{"compound": "InGa₂Al₃P₆", "space_group": "P31m", "method": "MACE-MPA-0 (machine-learned potential)", "cell volume V [Å³]": 261.2, "number of atoms in the cell": 12, "volume per atom [Å³]": 21.76}
{"compound": "Pd₃Cu₃Sb₂", "space_group": "Pmm2", "method": "LDA", "volume of the conventional unit cell (8 atoms) [Å³]": 118.0}
{"compound": "CsKNb₂O₆", "space_group": "P4/mmm", "method": "MACE-MPA-0 (machine-learned potential)", "unit-cell volume [Å³]": 139.7, "number of atoms in the cell": 10}
{"compound": "ZnLa2P2Te", "space_group": "P-6m2", "method": "GGA-PBE", "unit cell volume [Å³]": 201.9, "number of atoms in the cell": 6}
{"compound": "CaCu(AsO₄)(OH)", "space_group": "P2₁2₁2₁", "method": "r2SCAN+U", "volume of the conventional unit cell [Å³]": 397.1, "number of atoms in the cell": 36}
{"compound": "Mg₃CoSi₂O₈", "space_group": "Pmc2₁", "method": "GGA-PBEsol", "unit cell volume [Å³]": 289.1, "number of formula units Z": 2}
{"compound": "Cs₂SrGeO₄", "space_group": "P2₁/m", "method": "r²SCAN", "volume of the conventional unit cell [Å³]": 334.9, "number of atoms in the cell": 16}
{"compound": "SrTaSbO₆", "space_group": "P312", "method": "GGA-PBEsol", "volume of the unit cell [Å³]": 130.6, "number of atoms in the cell": 9}
{"compound": "cubic MnZrF₆", "space_group": "Fm3̄m", "method": "HSE06", "conventional cell volume [Å³]": 562.4, "number of atoms in the cell": 32, "volume per atom [Å³]": 17.57}
{"compound": "BiCuSeO", "space_group": "P4/nmm", "method": "SevenNet-0 (machine-learned potential)", "volume of the unit cell [Å³]": 141.4, "number of atoms in the cell": 8}
{"compound": "Zn₂P₂O₇", "space_group": "P2₁/c", "method": "GGA-PBEsol", "unit cell volume (22 atoms) [Å³]": 242.8}
{"compound": "RuPdAl2", "space_group": "P4/mmm", "method": "r²SCAN", "unit cell volume [Å³]": 54.64, "number of formula units Z": 1, "volume per atom [Å³]": 13.66}
{"compound": "ZnBe₃Te₄", "space_group": "I4̄2m", "method": "r2SCAN+rVV10", "volume of the unit cell (Z = 2) [Å³]": 381.4}
{"compound": "La₄AsSe₂S", "space_group": "Fmmm", "method": "GGA-PBEsol", "unit cell volume [Å³]": 1720, "number of formula units Z": 8}
{"compound": "Cu₂TaO₄", "space_group": "Ccc2", "method": "r²SCAN", "volume of the conventional unit cell [Å³]": 321.2, "number of formula units Z": 4}
{"compound": "L12 Pt3Mn", "space_group": "Pm-3m", "method": "r²SCAN", "unit cell volume [Å³]": 59.86, "number of formula units Z": 1}
{"compound": "WP", "space_group": "P6̄m2", "method": "GGA-PBE", "unit cell volume [Å³]": 29.52, "number of formula units Z": 1, "volume per atom [Å³]": 14.76}
{"compound": "B₆P₅N", "space_group": "P31m", "method": "GGA-PBEsol", "cell volume [Å³]": 125.8, "number of formula units Z": 1}
{"compound": "TaNbPt₂", "space_group": "C2/m", "method": "r2SCAN+SOC", "conventional cell volume [Å³]": 258.7, "number of formula units Z": 4}
{"compound": "Al₄GaB₇N₁₂", "space_group": "P3m1", "method": "PET-OMat-S (machine-learned potential)", "volume of the conventional unit cell [Å³]": 191.1, "number of atoms in the cell": 24}
{"compound": "chalcopyrite LiAlTe₂", "method": "PET-OMat-S (machine-learned potential)", "cell volume (16 atoms) [Å³]": 490.5, "volume per atom [Å³]": 30.66}
{"compound": "BaCaCdBiAs", "space_group": "Cmc21", "method": "HSE06", "unit cell volume (Z = 4) [Å³]": 644.0}
{"compound": "θ-Al₂Cu", "method": "GGA-PBEsol", "volume of the unit cell (Z = 4) [Å³]": 173.7, "volume per atom [Å³]": 14.48}
{"compound": "HfNbV2N4", "space_group": "P4/mmm", "method": "PET-OMat-S (machine-learned potential)", "cell volume V (8 atoms) [Å³]": 82.57}
{"compound": "Sr₂ScLaIr", "space_group": "P4/mmm", "method": "AM05", "cell volume [Å³]": 184.6, "number of atoms in the cell": 5}
{"compound": "HgPbSSe", "space_group": "Pmm2", "method": "GGA-PBEsol", "cell volume (4 atoms) [Å³]": 126.4, "volume per atom [Å³]": 31.61}
{"compound": "Li2SnO3", "space_group": "Cmmm", "method": "r²SCAN", "volume of the conventional unit cell (12 atoms) [Å³]": 124.2, "volume per atom [Å³]": 10.35}
{"compound": "CsOH", "space_group": "Cmc2₁", "method": "r2SCAN+rVV10", "cell volume V (12 atoms) [Å³]": 213.7}
{"compound": "Zr4NiZn3", "space_group": "P4/mmm", "method": "SevenNet-0 (machine-learned potential)", "unit cell volume [Å³]": 144.6, "number of formula units Z": 1}
{"compound": "Fe₂PtNi", "space_group": "P4/mmm", "method": "GGA-PBEsol", "unit-cell volume [Å³]": 48.53, "number of atoms in the cell": 4}
{"compound": "Mg₃Cu₄Sn", "space_group": "I4/mmm", "method": "r²SCAN", "volume of the conventional unit cell (Z = 2) [Å³]": 247.4}
{"compound": "TiSSe", "space_group": "P3m1", "method": "PBE+D3(BJ)", "unit-cell volume [Å³]": 118.3, "number of atoms in the cell": 6}